Calculated properties

Tl2PuCl6 [C2/m] was studied in r2SCAN+U, where its site moments (Pu) equals 3.86 μB. Sr2LaRhO6 [P2_1/c] was studied in r²SCAN, where its site moments (Rh) equals 0.97 μB.